According to PET-MAD-S 1.6 (machine-learned potential), Zn<sub>7</sub>S<sub>5</sub>SeTe [R3m, #160] has a cell volume V (hexagonal axes, Z = 3) of 891.9 Å³. At the DFT-r2SCAN level, KNaLa<sub>16</sub>Ge<sub>8</sub>Te<sub>9</sub> [P3m1, #156] shows a cell volume V of 1168 Å³ and a number of atoms in the cell of 35. According to DFT-r2SCAN, cubic titanium hydride has a cell volume V (Z = 4) of 85.44 Å³. At the r2SCAN+rVV10 level, In<sub>2</sub>VAsSe<sub>6</sub> [P2<sub>1</sub>/m, #11] shows a cell volume V of 497.6 Å³ and a number of formula units Z of 2. At the PET-MAD-S 1.6 (machine-learned potential) level, TaNbO<sub>5</sub> [Pmn2<sub>1</sub>, #31] shows a cell volume V of 194.5 Å³ and a number of formula units Z of 2. At the rigid-ion Morse (force field) level, SrCu<sub>2</sub>O<sub>2</sub> [I4<sub>1</sub>/amd, #141] (remark: doubtful: it relaxed to a cell whose proportions differ from the given one's by over 8%) shows a cell volume V (20 atoms) of 273.4 Å³ and a volume per atom of 13.67 Å³. According to r2SCAN+SOC, Pd4In3 [R-3] has a cell volume V (hexagonal axes, Z = 6) of 719.3 Å³. At the DFT-HSE06 level, KBe<sub>2</sub>Br<sub>2</sub>F<sub>3</sub> [P321, #150] shows a cell volume V of 185.2 Å³ and a number of atoms in the cell of 8. At the PBE+D3(BJ) level, zinc-blende CdTe [F-43m] shows a cell volume V (8 atoms) of 277.0 Å³ and a volume per atom of 34.62 Å³. According to DFT-PBEsol, Rb4BeP2 [R-3m] has a cell volume V (hexagonal axes, Z = 3) of 733.0 Å³ and a volume per atom of 34.90 Å³. At the r2SCAN+rVV10 level, Rb<sub>2</sub>TlPuCl<sub>6</sub> [P2<sub>1</sub>/c, #14] shows a cell volume V of 661.6 Å³ and a number of atoms in the cell of 20. At the DFT-r2SCAN level, Hf2IrZn [Fm-3m] shows a cell volume V (Z = 4) of 282.2 Å³. According to r2SCAN+rVV10, Na3BP2 [C2/m] has a cell volume V of 259.8 Å³ and a number of atoms in the cell of 12. According to DFT-PBEsol, Ruddlesden–Popper Sr<sub>3</sub>Co<sub>2</sub>O<sub>5</sub>Cl<sub>2</sub> has a cell volume V of 348.7 Å³, a number of atoms in the cell of 24 and a volume per atom of 14.53 Å³. At the DFT-r2SCAN level, strontium bismuth tantalate [I4/mmm, #139] shows a cell volume V (Z = 2) of 377.8 Å³ and a volume per atom of 13.49 Å³. At the DFT (LDA) level, silicon carbide [P3m1, #156] shows a cell volume V of 102.1 Å³ and a number of atoms in the cell of 10. At the DFT-PBEsol level, MgPb<sub>2</sub>SnSe<sub>4</sub> [C2/m, #12] shows a cell volume V of 415.0 Å³, a number of formula units Z of 2 and a volume per atom of 25.94 Å³. At the r2SCAN+rVV10 level, Ta2BSe2 [P-3m1] shows a cell volume V of 89.55 Å³ and a number of formula units Z of 1. According to r2SCAN+rVV10, Na2Ti3O7 [P21/m] has a cell volume V of 286.6 Å³, a number of formula units Z of 2 and a volume per atom of 11.94 Å³. At the DFT-PBEsol level, VMnFeAl [F-43m, #216] shows a cell volume V (16 atoms) of 183.9 Å³ and a volume per atom of 11.49 Å³. At the DFT-r2SCAN level, RuRh<sub>3</sub> [P6<sub>3</sub>/mmc, #194] shows a cell volume V of 109.4 Å³, a number of atoms in the cell of 8 and a volume per atom of 13.68 Å³. According to PET-MAD-S 1.6+D3(BJ) (machine-learned potential), Cs2KRbS2 [P-4m2] has a cell volume V of 241.4 Å³, a number of atoms in the cell of 6 and a volume per atom of 40.23 Å³. At the DFT-r2SCAN level, Nb<sub>5</sub>H<sub>4</sub> [I4/m, #87] shows a cell volume V of 203.6 Å³, a number of atoms in the cell of 18 and a volume per atom of 11.31 Å³. At the DFT-r2SCAN level, Sr<sub>2</sub>Ga<sub>2</sub>Si<sub>2</sub>PN<sub>5</sub> [P1, #1] shows a cell volume V (Z = 1) of 170.1 Å³. At the DFT-r2SCAN level, Y<sub>4</sub>CGa<sub>2</sub> [I4/mmm, #139] shows a cell volume V (14 atoms) of 337.1 Å³. At the DFT-PBEsol level, In4P3Bi [P-43m] shows a cell volume V (8 atoms) of 225.5 Å³. According to DFT-r2SCAN, Ti<sub>3</sub>Nb<sub>3</sub>Sn<sub>2</sub> [Pmm2, #25] has a cell volume V of 147.3 Å³ and a number of atoms in the cell of 8. According to B3LYP, beta-uranium trioxide has a cell volume V of 642.4 Å³, a number of atoms in the cell of 40 and a volume per atom of 16.06 Å³. According to MACE-MPA-0 (machine-learned potential), CoNiB<sub>2</sub> [Pmn2<sub>1</sub>, #31] has a cell volume V of 62.94 Å³ and a number of formula units Z of 2. According to DFT-r2SCAN, La<sub>2</sub>CuNiO<sub>6</sub> [R-3, #148] has a cell volume V (hexagonal axes, 30 atoms) of 340.2 Å³ and a volume per atom of 11.34 Å³. At the r2SCAN+D4 level, I-copper(I) tetrathiomolybdate shows a cell volume V of 292.7 Å³, a number of formula units Z of 2 and a volume per atom of 20.91 Å³. According to DFT-PBEsol, Gd<sub>2</sub>Bi<sub>2</sub>S<sub>3</sub>O<sub>3</sub> [Cm, #8] has a cell volume V of 437.4 Å³ and a number of formula units Z of 2.